Ge2CN4 in Aea2 / r2SCAN / unit cell volume 411.8 Å³ / number of formula units Z 4 / volume per atom 14.71 Å³
In2Ga2As2SbP in Pm / optB88-vdW / conventional cell volume 222.0 Å³ / number of formula units Z 1
ZrSO in Pnma / PET-MAD-S 1.6+D3(BJ) (machine-learned potential) / unit cell volume 195.9 Å³ / number of formula units Z 4
TlGaTe2 in R-3m / PET-OMAD-S (machine-learned potential) / conventional cell volume (hexagonal axes, 12 atoms) 334.7 Å³